{"formula": "Ti₅Pd", "sg": "P4/mmm", "case": "neutral Ti self-interstitial (Tiᵢ), 24-atom cell, Ti-rich", "xc": "PBEsol", "formation energy [eV]": 2.9}
{"formula": "Ba₃Sc₂Bi₄", "sg": "C2/m", "case": "neutral Bi vacancy defect (Vac_Bi) (6-fold site), 27-atom cell, from the pure elements", "xc": "PBEsol", "formation energy [eV]": 1.9}